DFT results

According to r2SCAN+U, SrZnNiF6 (P-31c) (at 300 K) has a frequency at which the normalised accumulated lattice thermal conductivity for 100 nm crystallites reaches 50% of 59 1/cm and a frequency at which the normalised accumulated lattice thermal conductivity for 100 nm crystallites reaches 90% of 148 1/cm.
At the r2SCAN level, Ca2RhNbO6 (No. 14) (600 K) shows a frequency at which the normalised accumulated lattice thermal conductivity for 100 nm crystallites reaches 50% of 90 1/cm and a frequency at which the normalised accumulated lattice thermal conductivity for 100 nm crystallites reaches 90% of 312 1/cm.